DFT results

At the r²SCAN+rVV10 level, WReTe2 in P-6, No. 174 (remark: the magnetic order is undecided) shows a site magnetic moment (max.) of 0.14 μB, a volume magnetization μ_0M of 0.02 T, a magnitude of the spin polarisation of the Fermi-level density of states of 4 % and a ferromagnetic stabilization energy relative to the lowest competing magnetic order of 3 meV per magnetic atom.
According to r2SCAN, RbFe4S5 in C2/m has an E_f of -0.77 eV atom⁻¹.
At the r2SCAN level, Tl2Cd2Te3 in Cmc21 shows a D_calc of 6.85 g/cc, an energy above the lowest-energy combination of other phases of 11 meV per atom and a cohesive energy E_c of 2.34 eV atom⁻¹.
At the r2SCAN level, LiLa6Al3Se14 in P3, No. 143 shows a V/N of 26.0 Å³ per atom.